Calculated properties

Y2ZrNi2 (Immm, orthorhombic) by r2SCAN -> Ni–Ni nearest-neighbor distance 2.48 Å, first-neighbor distance r(Zr–Ni) 2.56 Å, first-neighbor distance r(Y–Ni) 2.91 Å
TiO2–La2O3–Al2O3 glass (68.4 mol% TiO2, 23.7 mol% La2O3, 7.9 mol% Al2O3) by r2SCAN+rVV10 (remark: a learned potential made the glass) -> specific heat capacity in the harmonic approximation at 100 K 0.200 kJ/(kg K), specific heat capacity in the harmonic approximation at 150 K 0.304 kJ/(kg K), specific heat capacity in the harmonic approximation at 200 K 0.384 kJ/(kg K), specific heat capacity in the harmonic approximation at 250 K 0.444 kJ/(kg K), specific heat capacity in the harmonic approximation at 300 K 0.488 kJ/(kg K), specific heat capacity in the harmonic approximation at 400 K 0.544 kJ/(kg K)
Lu2RhIr (Fm-3m, cubic) by r2SCAN -> imaginary part of the dielectric constant due to interband transitions at 0.5 eV 122, imaginary part of the dielectric constant due to interband transitions at 0.75 eV 71, imaginary part of the dielectric constant due to interband transitions at 1 eV 48, imaginary part of the dielectric constant due to interband transitions at 1.25 eV 26, imaginary part of the dielectric constant due to interband transitions at 1.5 eV 20, imaginary part of the dielectric constant due to interband transitions at 2 eV 9.7
Y3Mg2Au3Zn (Amm2, orthorhombic) by r2SCAN -> cell volume per atom 21.9 Å^3/atom
VCoPt14 (P4/mmm, tetragonal) by r2SCAN -> magnetization 0.14 T, spin polarization at the Fermi level -9 %
In2PbI5Cl (P1, triclinic) by PBEsol -> average electron effective mass 1.24 m₀
TlAg3S2 (Pbcn) by r2SCAN -> thallium electric field gradient (Vzz) 7.98 ×10²¹ V/m², Tl quadrupolar asymmetry parameter ηQ 0.97, sulfur electric field gradient (Vzz) -3.30 ×10²¹ V/m², S quadrupolar asymmetry parameter ηQ 0.65, magnitude of CQ(S) 5.54 MHz, highest pure quadrupole resonance frequency of sulfur 2.96 MHz
Ca3Mg7In4 (C2/m) by r2SCAN (remark: metallic, and in good metals electrons carry most of the heat) -> Pugh ratio (K/G) 1.81, longitudinal wave speed cL 4.41 km/s, transverse sound velocity 2.49 km/s, average sound velocity 2.77 km/s, θ_Debye 278 K, minimum lattice thermal conductivity κ_min 0.60 W/(m·K)